Calculated properties

crystal  symmetry  system  functional  remark  result
YRhPt₂Si₂  P-3m1  -  r2SCAN  -  convex hull distance ΔE_hull 57 meV/atom; cohesive energy of the solid 6.12 eV atom⁻¹; N(E_F) 0.31 per eV per atom; bare Sommerfeld coefficient 4.44 mJ/(mol K²); density ρ 10.62 g/cm^3; heat of formation with spin-orbit effects included -1.065 eV atom⁻¹
V3CdN2  P63/mmc  -  PBEsol+DMFT  -  Sommerfeld coefficient γ 11.784 mJ/(mol K²)
CaPt₂Zn₂  I4/mmm  -  r2SCAN  -  convex hull distance ΔE_hull 38 meV/atom; cohesive energy of the solid 4.04 eV atom⁻¹; N(E_F) 0.30 per eV per atom; bare Sommerfeld coefficient 3.50 mJ/(mol K²); density ρ 10.16 g/cm^3; heat of formation with spin-orbit effects included -0.740 eV atom⁻¹
BaNi₂Ga  R-3m  -  r2SCAN  -  convex hull distance ΔE_hull 0.0 meV/atom; cohesive energy of the solid 3.86 eV atom⁻¹; N(E_F) 0.47 per eV per atom; bare Sommerfeld coefficient 4.44 mJ/(mol K²); density ρ 6.48 g/cm^3
LaTi₂Si₂C  P4/mmm  -  PBEsol  -  lowest zone-center optical phonon frequency (negative if imaginary) 154.1 cm-1; isotropically averaged linear thermal expansion coefficient (TEC) at room temperature 7.076 ×10⁻⁶ K⁻¹; Gruneisen gamma at room temperature 1.356; molar heat capacity at constant pressure and 300 K 129.06 J/(mol K); S_298.15 135.48 J/(mol K)
Nb₂CrFe₃  P6₃/mmc  +2.4% uniaxial strain along [0001], other dimensions held  PBEsol+DMFT  -  Sommerfeld coefficient γ 40.524 mJ/(mol K²)
a-Ta-Te-O (cation ratio Ta:Te = 87:13)  -  -  r2SCAN+rVV10  a learned potential made the glass  S_vib at room temperature 2.51 k_B per atom; vibrational zero-point energy 70.5 meV/atom
Mg₅Au₃Sn  P6₃/mcm  -  r2SCAN  -  convex hull distance ΔE_hull 93 meV/atom; cohesive energy of the solid 2.86 eV atom⁻¹; N(E_F) 0.27 per eV per atom; bare Sommerfeld coefficient 5.76 mJ/(mol K²); density ρ 7.91 g/cm^3; heat of formation with spin-orbit effects included -0.415 eV atom⁻¹